formula; symmetry; system; functional; remark; result
GaPSeS3; P1; Se on S's site, site 1a at 0.15 0.09 0.74, in the growth that favours it most; r2SCAN with HSE06 band edges; further charges may be stable; "formation energy in the +1 charge state with the Fermi level at the valence band maximum -0.11 eV; formation energy in the 0 charge state with the Fermi level at the valence band maximum 0.03 eV"
CaAl2Si2-type Cd2BaAs2; P-3m1; point defect Ba_Cd, under the most favorable growth conditions for the defect; r2SCAN+rVV10 with HSE06 band edges; -; formation energy in the 0 charge state with the Fermi level at the valence band maximum 1.65 eV
monoclinic SrS2C2N2; C2/c; point defect F_S, μ_i fixed by the host's decomposition phases; r2SCAN with HSE06 band edges; -; "formation energy in the +1 charge state with the Fermi level at the valence band maximum 2.15 eV; formation energy in the 0 charge state with the Fermi level at the valence band maximum 3.17 eV; formation energy in the -1 charge state with the Fermi level at the valence band maximum 4.20 eV"
trigonal ScCuS2; P3m1; point defect Mg_Cu, under the most favorable growth conditions for the defect; r2SCAN with HSE06 band edges; -; "formation energy in the +1 charge state with the Fermi level at the valence band maximum 0.00 eV; formation energy in the 0 charge state with the Fermi level at the valence band maximum 1.86 eV"